Simulation summary

We ran DFT-PBE on rhombohedral B2N2Zr3 (space group R-3m) and found that its unit cell volume (hexagonal axes, Z = 3) is 238.3 Å³ and its volume per atom is 11.35 Å³. When tetragonal AuC2K (space group P4/mmm) is calculated with DFT-PBEsol, the unit cell volume is 92.52 Å³ and the number of atoms in the cell is 4. When trigonal Mg2N2Pb (space group P-3m1) is calculated with DFT-r2SCAN, the unit cell volume (Z = 1) is 72.53 Å³. When monoclinic InNbO4 is calculated with DFT-PBE, the unit cell volume (12 atoms) is 149.5 Å³ and the volume per atom is 12.46 Å³.